Calculations on AgAl$_{2}$PSe$_{2}$ (I$\bar{4}$m2, no. 119) (temperature: 300, doping: 19) with a constant relaxation time in r2SCAN with spin-orbit coupling yield a Seebeck coefficient at 300 K and an electron concentration of 10¹⁹ cm⁻³ in the constant relaxation time approximation of -164 uV/K and a S (p = 10¹⁹ cm⁻³, T = 300 K, constant τ) of 482 uV/K.